Computed values

At the DFT-HSE06 level, wurtzite CoO shows a magnetic moment per formula unit of 0.00 μB.

At the TM level, LaCoPtAs2 (I-4m2) (remark: another spin order may be lower) shows a magnetic moment per formula unit of 1.51 μB.